First-principles data

trigonal ZnBaOTe (P3m1, #156) / r²SCAN+rVV10 / volume of the unit cell (4 atoms) 101.0 Å³
A15 AlNb3 / PBE0 / cell volume 137.1 Å³ / number of atoms in the cell 8
orthorhombic Ni2PdCoFe4 (Amm2, #38) / EAM (force field) / unit cell volume (16 atoms) 191.3 Å³
monoclinic Pt3NbSi (C2/m, #12) / r2SCAN / unit cell volume 307.2 Å³ / number of formula units Z 4 / volume per atom 15.36 Å³
GdNdO2 (R-3m) / PBEsol / volume of the unit cell (hexagonal axes) 175.0 Å³ / number of atoms in the cell 12 / volume per atom 14.59 Å³
orthorhombic Ni5Co4Fe3 (Pmm2, #25) / PBEsol / unit cell volume (Z = 1) 126.8 Å³
trigonal GeSi2 (P-3m1, #164) / PBEsol / unit cell volume (Z = 2) 125.0 Å³
rhombohedral CdGePAs (R3m, #160) / rev-vdW-DF2 / cell volume V (hexagonal axes, 12 atoms) 307.2 Å³
monoclinic AcCsGeS4 (P2_1/m, #11) / r²SCAN+rVV10 / unit cell volume (14 atoms) 412.9 Å³
trigonal Ga3Sc2YN6 (P-3m1, #164) / r²SCAN+rVV10 / cell volume (Z = 1) 130.1 Å³
trigonal AlYPAs (P3m1, #156) / PBEsol / unit-cell volume 211.1 Å³ / number of atoms in the cell 8
cubic NbCuF6 (Fm-3m, #225) / SevenNet-l3i5+D3(BJ) (machine-learned potential) / unit cell volume (Z = 4) 551.2 Å³ / volume per atom 17.23 Å³
Ta5Si (P2/m) / r2SCAN (remark: doubtful) / unit-cell volume (Z = 1) 103.2 Å³
orthorhombic AlGa3AsP3 (Pmm2, #25) / PET-MAD-S 1.6 (machine-learned potential) / volume of the unit cell 167.2 Å³ / number of formula units Z 1 / volume per atom 20.90 Å³
monoclinic AuBaO2 (C2/m, #12) / PBEsol / cell volume (Z = 4) 281.4 Å³
orthorhombic Ga2NiCa (Cmcm, #63) / r²SCAN+rVV10 / volume of the unit cell 282.9 Å³ / number of atoms in the cell 16